Computed values

Compound, Space group, System, Functional, Remark, Electron effective mass [m0]
barium indate, C2/m, -, SCAN, -, 0.32
Ag2Ga2SeTe3, C2, -, HISS, -, 0.12
Ba4As2S, I-42d, -, r2SCAN+rVV10, -, 0.64
Fr2NaAmI6, Fm-3m, -, r2SCAN+rVV10, -, 2.60
LaFCl2, R3m, +1.5% [1-100] uniaxial strain, PBEsol+D3, doubtful: it relaxed to a cell whose proportions differ from the given one's by over 8%, 8.00
orthorhombic lead bismuth niobate, -, -, DFT-r2SCAN, -, 1.30
TbBi2O4I, P4/mmm, -, DFT-r2SCAN, -, 0.24
stannite copper cadmium germanium sulfide, -, -, DFT (LDA), -, 0.07
Cs5S3, I4/m, -, r2SCAN+rVV10, -, 1.10
HgAl2O4, P-42m, -, DFT-r2SCAN, -, 0.32
SrY2H8, P4/mmm, -, DFT-HSE06, -, 0.57
C12H12N2S2, P21, -, r2SCAN+rVV10, -, 8.10
Ba2GeS4, Pnma, -, r2SCAN+rVV10, -, 0.63
In3GaAl2P6, C222, -, rSCAN, doubtful, 0.19
Rb3In(OH)6, R-3c, -, DFT-r2SCAN, -, 0.47
Na2BiCuF8, P-1, -, DFT-r2SCAN, -, 9.00
Ba2ZrTiN4, P4mm, -, r2SCAN+rVV10, -, 0.33
Al2ZrO5, Cmcm, -, DFT (LDA), -, 1.49
cadmium pyrophosphate, C2/m, -, DFT-HSE06, -, 0.43
CsCaTbBr6, P-31c, -, r2SCAN+rVV10, -, 6.90
C6H6NO6P, P21, -, r2SCAN+rVV10, -, 3.00
LiMoO2(PO4), P21/c, -, DFT-r2SCAN, -, 7.10
Y2PoO2, I4/mmm, -, DFT-r2SCAN, -, 1.50
Sr2MgCrN4, Pmmn, -, DFT-r2SCAN, -, 1.20